Simulation summary

Compound & Space group & Method & Remark & Result \\
\hline
rhombohedral Zr$_2$Mo$_3$Ir & R$\bar{3}$m, no. 166 & mBEEF & - & unit cell volume (hexagonal axes, 18 atoms) 313.5 Å³ \\
SrMnSn & P4/nmm & DFT-HSE06 & not the ground state & conventional cell volume (6 atoms) 175.2 Å³ \\
cubic AuAgPb$_2$ & Fm$\bar{3}$m, no. 225 & DFT-PBE & - & volume of the unit cell 392.2 Å³; number of formula units Z 4 \\
tetragonal Mn$_6$PbGe & P4/mmm, no. 123 & DFT-PBE & not the ground state & cell volume V 110.8 Å³; number of atoms in the cell 8 \\
tetragonal BaMgPH & P4/nmm, no. 129 & DFT-r2SCAN & - & conventional cell volume 176.8 Å³; number of atoms in the cell 8 \\
GaAlN2 & P3m1 & PBE+D2 & - & unit-cell volume 44.46 Å³; number of formula units Z 1 \\
hexagonal InS (indium monosulfide) & P6$_3$mc, no. 186 & SCAN & - & cell volume V 110.3 Å³; number of formula units Z 2 \\
orthorhombic Si$_7$C & Amm2, no. 38 & Tersoff (force field) & - & cell volume (Z = 2) 271.6 Å³ \\
hexagonal diamond (carbon) & - & SCC-DFTB+LJ (tight binding) & - & volume of the unit cell 23.01 Å³; number of atoms in the cell 4; volume per atom 5.751 Å³ \\
Cs3Au3Sb2 & Cmce & DFT-r2SCAN & - & cell volume (Z = 4) 1282 Å³; volume per atom 40.06 Å³ \\
monoclinic CsHTe & P2$_1$/m, no. 11 & vdW-DF2 & - & unit-cell volume 249.9 Å³; number of formula units Z 2; volume per atom 41.65 Å³ \\
trigonal Ni$_6$Al$_2$O$_9$ & P$\bar{3}$1m, no. 162 & DFT-HSE06 & - & volume of the conventional unit cell 155.7 Å³; number of atoms in the cell 17; volume per atom 9.160 Å³ \\
orthorhombic VIr$_5$ & Cmmm, no. 65 & MACE-MPA-0 (machine-learned potential) & - & volume of the conventional unit cell 171.3 Å³; number of formula units Z 2 \\
K2FeO4 & P-3m1 & r²SCAN+U & - & unit-cell volume 239.3 Å³; number of atoms in the cell 14 \\
monoclinic Y$_4$CO$_3$ & P2/c, no. 13 & DFT-r2SCAN & - & volume of the unit cell 232.2 Å³; number of atoms in the cell 16 \\
trigonal Mg$_3$CdZn$_4$Te$_8$ & P3m1, no. 156 & PET-OMAD-S (machine-learned potential) & - & conventional cell volume (16 atoms) 491.2 Å³ \\